First-principles data

SrCaAuZn (Amm2)
functional: r2SCAN
volume of the unit cell: 224.2 Å³
number of atoms in the cell: 8

PtAl<sub>2</sub>In<sub>2</sub>Ga (P-4m2)
functional: MACE-MPA-0 (machine-learned potential)
volume of the unit cell: 125.2 Å³
number of formula units Z: 1

zinc-blende SiGe (F-43m)
functional: GFN1-xTB (tight binding)
volume of the unit cell: 185.2 Å³
number of atoms in the cell: 8

Cs<sub>2</sub>O (P4<sub>2</sub>/mnm)
functional: LDA
volume of the unit cell: 189.1 Å³
number of atoms in the cell: 6

PrZn<sub>3</sub>WN<sub>5</sub> (Ima2)
functional: r2SCAN
volume of the unit cell: 528.0 Å³
number of formula units Z: 4

Cu<sub>6</sub>CdO<sub>8</sub> (Fm-3m)
functional: r2SCAN
volume of the unit cell: 764.4 Å³
number of atoms in the cell: 60
volume per atom: 12.74 Å³

Cs3OsO4 (I4/mmm)
functional: r2SCAN
volume of the unit cell: 370.9 Å³
number of formula units Z: 2

WSSe (P-3m1)
functional: PET-MAD-S 1.6+D3(BJ) (machine-learned potential)
volume of the unit cell: 115.9 Å³
number of formula units Z: 2

Sc2In2P3F3 (C2)
functional: r2SCAN
volume of the unit cell: 407.1 Å³
number of atoms in the cell: 20

Sc4CoAg3 (P4/mmm)
functional: PBEsol
volume of the unit cell: 145.0 Å³
number of atoms in the cell: 8

ZrS<sub>3</sub> (P2<sub>1</sub>/m)
functional: vdW-DF3-opt2
volume of the unit cell: 164.6 Å³
number of formula units Z: 2
volume per atom: 20.57 Å³

FeCoAl<sub>2</sub> (Pmma)
functional: r2SCAN
volume of the unit cell (8 atoms): 94.40 Å³